DFT results

Tl2CdSnTe4 (I-42m, no. 121); PET-OMAD-S (machine-learned potential); unit cell volume 649.9 Å³; number of formula units Z 2
MgLaCu2 (Fm-3m); r2SCAN-L; unit cell volume (Z = 4) 326.4 Å³
CaCo4O5 (P2_1, no. 4); r2SCAN+U; unit cell volume 256.6 Å³; number of atoms in the cell 20
MgCd2Ti3Ru3Ir3 (Imm2, no. 44); DFT-PBEsol; unit cell volume (24 atoms) 356.3 Å³
InGaPAs (R3m, no. 160); MACE-MPA-0 (machine-learned potential); unit cell volume (hexagonal axes) 302.7 Å³; number of atoms in the cell 12
HfV3N4 (Pmm2); MACE-MPA-0 (machine-learned potential); unit cell volume (Z = 1) 74.83 Å³; volume per atom 9.354 Å³
NiAu3 (P4/mmm, no. 123); DFT-r2SCAN; unit cell volume 62.88 Å³; number of formula units Z 1
La4Y2Cu3P3O6 (Cmc2_1, no. 36); DFT-r2SCAN; unit cell volume 1225 Å³; number of atoms in the cell 72